| Crystal | Space group | System | Theory | Result | experiment |
|---|---|---|---|---|---|
| tetragonal Mg2CaLi | P4/mmm, no. 123 | +2.4% biaxial strain in the (001) plane | MACE-MPA-0 (machine-learned potential) | lowest optical phonon at the zone centre (negative if imaginary) 134.4 cm⁻¹ | - |
| tetragonal BeZnMg2S4 | I-4, no. 82 | - | DD-RSH-CAM with spin-orbit coupling | computed excess of the least direct gap over the band gap by DD-RSH-CAM 0.00 eV | - |
| SrAlGeH | P3m1 | +1% biaxial strain in the (0001) plane | SevenNet-0 (machine-learned potential) | energy relative to the unstrained cell 1.009 meV/atom; mean in-plane stress, positive in tension 0.800 GPa | - |
| BiPtTe | P213 | - | isotropic Eliashberg theory in PBEsol | superconducting temperature by isotropic Eliashberg theory 0.9 K | BiPtTe (pyrite type): superconducting temperature 1.15 K |